Calculated properties

At the LDA (VWN) level, PuPt (space group Cmcm) (remark: other calculations of this phase find no net moment) shows a magnetic moment of 5.30 μB/formula unit. At the HSE level, Li4Si (space group P-3m1, trigonal) shows a net magnetic moment of 0.00 μB/formula unit. At the r2SCAN+U level, NaFePO4 (space group Pnma) shows a total spin moment of 0.00 μB per formula unit. According to HSE, LaO6OsRa2 (space group Fm-3m, cubic) (remark: not the ground state) has a magnetic moment of 3.0 μB/formula unit. According to r2SCAN+rVV10, Ag2HgS2SiTe2 (space group C2, monoclinic) has a magnetic moment per formula unit of 0.00 μB. At the r²SCAN level, In2O3 (space group C2/m) shows a magnetic moment of 0.00 μB per formula unit. At the GGA-PBE level, cubic perovskite TlMnCl3 (space group Pm-3m) (remark: in its own antiferromagnetic order) shows a magnetic moment per formula unit of 0.00 μB. At the r2SCAN+rVV10 level, TlHf4S8 (space group R-3m) shows a total magnetic moment of 0.00 μB/formula unit. At the rVV10 level, MnS2 (space group R-3m) (remark: other calculations of this phase find no net moment) shows a magnetic moment of 2.97 μB per formula unit. At the HSE level, CLaN3Th3 (space group Pm-3m, cubic) shows a total magnetic moment per formula unit of 0.00 μB. At the r²SCAN level, Ba2GaTl3 (space group P3m1, trigonal) shows a net magnetic moment per formula unit of 0.00 μB. According to r2SCAN+rVV10, BaCuSi (space group P63/mmc, hexagonal) has a magnetic moment of 0.00 μB per formula unit.